DFT results

Ba2BiInS5 (Cmc21, orthorhombic), Eu on the Bi site (Eu_Bi), in the growth environment that most promotes this defect
functional: r2SCAN+rVV10 with HSE06 band edges
defect formation energy at mid-gap: 0.16 eV

chalcopyrite AgAlTe2, Mg on the Al site (Mg_Al), in the growth environment that most promotes this defect
functional: r2SCAN+rVV10 with HSE06 band edges
defect formation energy at mid-gap: -0.02 eV